Calculated properties

Q: What does HSE06 give for Cs4V2O3(SO4)4 (P-1)?
A: The theoretical smallest valence-to-conduction band separation at the same k-point is 3.40 eV and the theoretical band gap with SOC is 3.40 eV.

Q: What does SOGGA give for tetragonal PbSn8 (I4/mmm, #139) (remark: doubtful)?
A: The N(E) within ~0.2 eV of EF is 0.480 states/eV per atom.

Task: estimate the r2SCAN result for CaMgO2 (Pmmn).
Answer: net spin moment 0.0 μ_B/atom

Q: What does r2SCAN with HSE06 band edges give for Tb on Cu's site in Tb3Cu3Sb4 (I-43d) (in the growth that favours it most) (remark: further charges may be stable)?
A: The formation energy for EF in the middle of the band gap is 5.67 eV.

Task: estimate the r2SCAN+rVV10 result for rock-salt LuTe (Fm-3m).
Answer: average interband ε₂ between 800 and 2500 nm 3.8

Q: What does rVV10 give for monoclinic MoO2I2 (C2/c, #15) (at 4 GPa)?
A: The frequency of the lowest Γ-point optical mode (negative values denote imaginary frequencies) is 46.49 cm-1.

Q: What does r2SCAN+rVV10 give for F-43m zinc telluride (100) covered by Fm-3m ThGe(100) (remark: this method failed a lab check: work of separation)?
A: The W_sep is 1.19 J/m².

Task: estimate the r2SCAN result for monoclinic Ga2ZnCa2 (C2/m, #12).
Answer: CIELAB lightness L* 80, redness (a*) -2, CIE 1976 b* coordinate 5 and C* 5

Task: estimate the r2SCANh result for triclinic Mg8Nb7O28P (P1, #1).
Answer: net spin moment 0.0 μ_B/atom

Task: estimate the r2SCAN+rVV10 result for tetragonal RaBrF (P4/nmm, #129).
Answer: ΔEf -3.4 eV atom⁻¹

Task: estimate the r2SCAN result for cubic Os4Pr3Ge13 (Pm-3n, #223).
Answer: electron occupation of the 4p subshell per germanium atom 2.6 and occupied Ge 4p band centre relative to EF -3.38 eV

Q: What does r2SCAN+rVV10 give for orthorhombic AlGaBa2Te5 (Cmc21, #36)?
A: The electron m* (∥ a) is 0.14 m_0, the electron m* (∥ c) is 0.57 m_0 and the b-axis electron effective mass is 3.0 m_0.

Q: What does PBEsol give for rhombohedral CrMo2VO6 (R3, #146)?
A: The frequency of the lowest Γ-point optical mode (negative values denote imaginary frequencies) is 217.9 cm-1.

Q: What does r2SCAN give for monoclinic AlAgSeS (Cc, #9) (remark: signs depend on the cell's orientation)?
A: The piezoelectric charge coefficient d11 is -2.0 pC/N, the piezoelectric charge coefficient d12 is 0.9 pC/N, the piezoelectric charge coefficient d13 is 0.5 pC/N, the piezoelectric charge coefficient d15 is -13.0 pC/N, the piezoelectric charge coefficient d24 is 13.7 pC/N and the piezoelectric charge coefficient d26 is 4.4 pC/N.

Task: estimate the r2SCAN result for Ca2ZnAl6 (C2/m).
Answer: ρλ along the worst axis 21.4 ×10⁻¹⁶ Ω m²

Q: What does r2SCAN give for FeAl (P21/m)?
A: The ferromagnetic stabilization energy relative to the lowest competing magnetic order is -19.2 meV per magnetic atom.

Task: estimate the HSE06 + spin-orbit coupling result for free holes in monoclinic BiSb3Te3S3 (Cm, #8).
Answer: largest ratio of power factor to scattering time at 300 K 6.9 ×10¹⁰ W/(m K² s), largest ratio of power factor to scattering time at 600 K 18 ×10¹⁰ W/(m K² s) and largest ratio of power factor to scattering time at 900 K 27 ×10¹⁰ W/(m K² s)

Q: What does r2SCAN give for orthorhombic Pt3NiSc4 (Pmmm, #47)?
A: The width of the hyperbolic region is 0.00 eV and the average interband ε₂ between 800 and 2500 nm is 11.

Q: What does the study of adsorption in HSE06+D4 (starting from r2SCAN's structures) give for the (010) surface of orthorhombic Ti4ScN5 (Immm, #71)?
A: The HSE06-D4 adsorption energy of OH is -1.31 eV, the HSE06-D4 Ead of Cl is -2.23 eV and the difference in adsorption energies (Cl minus OH) at the HSE06-D4 level is -0.92 eV.

Task: estimate the PBEsol result for orthorhombic MgRbCsI4 (Cmcm, #63).
Answer: theoretical energy band gap 2.7 eV

Task: estimate the HSE06 result for Sb_i diffusion in wurtzite GaN (P63mc, #186) (singly negative) (remark: In r2SCAN a form with the displaced host atom further from the guest, or the host further rearranged, lies up to 0.3 eV below the lowest compact form).
Answer: E_mig within the (0 0 1) plane 2.31 eV

Task: estimate the HSE06 result for tetragonal Pt6FeW (P4/mmm, #123).
Answer: N(E) within ~0.4 eV of EF 0.539 states/eV per atom, spin polarization near EF 3.25 % and maximum local spin moment 3.716 Bohr magnetons

Q: What does r2SCAN give for Ir11Zn6B5 (Pmm2)?
A: The theoretical band gap with SOC is 0.00 eV.

Task: estimate the PBEsol result for a neutral Ti-site vacancy (site 2 of 3) in tetragonal InIr4Ti3 (P4/mmm, #123) (32-atom host supercell).
Answer: N(E) within ~0.4 eV of EF 0.543 states/eV per atom